DFT results

Compound, Functional, Remark, Result
bixbyite-type Sc₂O₃ (110)/Tl (0001) interface, r²SCAN+rVV10, this method failed a lab check: a work of adhesion's change between two substrates, work of separation W_sep 0.61 J m⁻²; interfacial work of adhesion (bounded above by 2γ of the metal) 0.61 J m⁻²; Young contact angle θY 73 degrees
"Ti₅Si₃ (101̄0) [P6₃/mcm] covered by Na (111) [Im3̄m], coincidence cell 3", r²SCAN+rVV10, -, work of separation W_sep 1.21 J m⁻²; shortest nearest-neighbour distance across the interface 2.92 Å; work function of Na minus that of Ti₅Si₃ -0.960 eV
"Fm-3m TiN(100) on Fm-3m Au(111), fit 2", r²SCAN+rVV10, -, work of separation W_sep 1.61 J m⁻²; shortest nearest-neighbour distance across the interface 2.73 Å; work function of TiN minus that of Au -2.43 eV
"Fd-3m PrPt2(100) on F-43m AlSb(100), fit 2", r²SCAN+rVV10, this method failed a lab check: work of separation, work of separation W_sep 2.78 J m⁻²
Sn (110) [I4₁/amd] covered by Cu₆Sn₅ (001) [C2/c], r²SCAN+rVV10, -, work of separation W_sep 1.47 J m⁻²; shortest nearest-neighbour distance across the interface 2.57 Å; work function of Cu₆Sn₅ minus that of Sn -0.10 eV
TaNi₃ (100) [Pmmn] covered by MgAu (110) [Pm3̄m], r²SCAN+rVV10, -, work of separation W_sep 3.13 J m⁻²; shortest nearest-neighbour distance across the interface 2.55 Å; work function of MgAu minus that of TaNi₃ -0.86 eV
"Ba₂ZnN₂ (101) [I4/mmm] covered by ZnSe (110) [F4̄3m], coincidence cell 3", r²SCAN+rVV10, -, work of separation W_sep 0.345 J m⁻²; shortest nearest-neighbour distance across the interface 3.49 Å; interface dipole (ID) 2.06 eV
CuAl2-type W₂B (101)/Sn (100) interface, r²SCAN+rVV10, -, work of separation W_sep 2.91 J m⁻²; interfacial work of adhesion (bounded above by 2γ of the metal) 1.19 J m⁻²; Young contact angle θY 0 degrees; vertical distance across the interface 1.92 Å
Cmcm ZrGe2(010) on Fm-3m TiC(100), r²SCAN+rVV10, -, work of separation W_sep 2.46 J m⁻²; shortest nearest-neighbour distance across the interface 1.99 Å; work function of ZrGe₂ minus that of TiC -0.988 eV
R-3m TlErS2(0001) on I41/amd TiO2(101), r²SCAN+rVV10, -, work of separation W_sep 0.250 J m⁻²; shortest nearest-neighbour distance across the interface 3.15 Å; interface dipole (ID) -0.768 eV
Ho₂O₃ (100) [Ia3̄] covered by InGaN₂ (010) [Pmc2₁] [wurtzite (10-10)], r²SCAN+rVV10, -, work of separation W_sep 1.28 J m⁻²; shortest nearest-neighbour distance across the interface 2.09 Å; interface dipole (ID) -0.922 eV
PbSe (100) [Fm3̄m] covered by ThTe (100) [Pm3̄m], r²SCAN+rVV10, this method failed a lab check: work of separation, work of separation W_sep 2.43 J m⁻²
Al-terminated 211 MAX-type Nb₂AlC (0001)/Al₃Sc (111) interface, r²SCAN+rVV10, -, work of separation W_sep 2.59 J m⁻²; interfacial work of adhesion (bounded above by 2γ of the metal) 2.59 J m⁻²; Young contact angle θY 43.6 degrees; vertical distance across the interface 2.40 Å
CaSe (100) [Fm3̄m] covered by TiN (100) [Fm3̄m], r²SCAN+rVV10, this method failed a lab check: work of separation, work of separation W_sep 0.521 J m⁻²
SrN₆ (001) [Fddd] covered by Ti (101̄0) [P6₃/mmc], r²SCAN+rVV10, this method failed a lab check: work of separation, work of separation W_sep 3.71 J m⁻²
ZnO (101̄0) [P6₃mc] covered by ZnF₂ (110) [P4₂/mnm], r²SCAN+rVV10, -, work of separation W_sep 1.18 J m⁻²; shortest nearest-neighbour distance across the interface 1.94 Å; interface dipole (ID) 1.31 eV
HfO₂ (001) (baddeleyite type)/Mo (110) interface, r²SCAN+rVV10, this method failed a lab check: a work of adhesion's change between two substrates, work of separation W_sep 2.21 J m⁻²; interfacial work of adhesion (bounded above by 2γ of the metal) 2.21 J m⁻²; Young contact angle θY 110 degrees
"TiIr₃ (111) [Pm3̄m] covered by Na (110) [Im3̄m], coincidence cell 2", r²SCAN+rVV10, -, work of separation W_sep 1.67 J m⁻²; shortest nearest-neighbour distance across the interface 2.81 Å; work function of Na minus that of TiIr₃ -2.21 eV
Cc Ga2Se3(010) on P42/mnm MgF2(100), r²SCAN+rVV10, -, work of separation W_sep 0.18 J m⁻²; shortest nearest-neighbour distance across the interface 2.20 Å; interface dipole (ID) 0.03 eV
LaZn (110) [Pm3̄m] covered by LaGa₂ (0001) [P6/mmm], r²SCAN+rVV10, -, work of separation W_sep 2.49 J m⁻²; shortest nearest-neighbour distance across the interface 2.63 Å; work function of LaGa₂ minus that of LaZn 1.19 eV
TiO₂ (100) [P4₂/mnm] covered by BaMg₂As₂ (101̄1) [P3̄m1], r²SCAN+rVV10, -, work of separation W_sep 0.66 J m⁻²; shortest nearest-neighbour distance across the interface 2.01 Å; interface dipole (ID) -1.52 eV
Fm-3m YP(100) on F-43m AlAs(100), r²SCAN+rVV10, this method failed a lab check: work of separation, work of separation W_sep 1.32 J m⁻²
"Fm-3m ErSb(100) on Im-3m W(100), fit 2", r²SCAN+rVV10, -, work of separation W_sep 3.90 J m⁻²; shortest nearest-neighbour distance across the interface 2.89 Å; work function of ErSb minus that of W -0.348 eV
PbTiO₃ (100) [Pm3̄m] covered by Co₂FeGa (100) [Fm3̄m], r²SCAN+rVV10, this method failed a lab check: work of separation, work of separation W_sep 2.89 J m⁻²
BiVO₄ (110) [C2/c] covered by CaNb₂O₄ (011) [Pbcm], r²SCAN+rVV10, -, work of separation W_sep 1.82 J m⁻²; shortest nearest-neighbour distance across the interface 2.11 Å; interface dipole (ID) -0.131 eV
Ru (101̄1) [P6₃/mmc] covered by Co (101̄0) [P6₃/mmc], r²SCAN+rVV10, -, work of separation W_sep 4.84 J m⁻²; shortest nearest-neighbour distance across the interface 2.35 Å; work function of Co minus that of Ru -0.227 eV
I-4 ZnIn2Se4(100) on I-42m Cu2ZnSiTe4(001), r²SCAN+rVV10, -, work of separation W_sep 0.382 J m⁻²; shortest nearest-neighbour distance across the interface 2.42 Å; interface dipole (ID) 0.142 eV
BaSnO₃ (100) [Pm3̄m] covered by Pt₃Te₄ (0001) [R3̄m], r²SCAN+rVV10, this method failed a lab check: work of separation, work of separation W_sep 0.542 J m⁻²
Zr₂N₂S (0001) [P6₃/mmc] covered by GeSb₂Te₄ (0001) [R3̄m], r²SCAN+rVV10, -, work of separation W_sep 0.34 J m⁻²; shortest nearest-neighbour distance across the interface 3.28 Å; interface dipole (ID) -0.12 eV
"Cmcm NiB(111) on P42/mnm SnO2(100), fit 2", r²SCAN+rVV10, this method failed a lab check: work of separation, work of separation W_sep 1.70 J m⁻²
WSe₂ (0001) [P6₃/mmc] covered by CdSnP₂ (101) [I4̄2d], r²SCAN+rVV10, -, work of separation W_sep 0.376 J m⁻²; shortest nearest-neighbour distance across the interface 2.97 Å; interface dipole (ID) 0.275 eV
Fm-3m Pt(111) on R-3 In6WO12(0001), r²SCAN+rVV10, this method failed a lab check: work of separation, work of separation W_sep 1.24 J m⁻²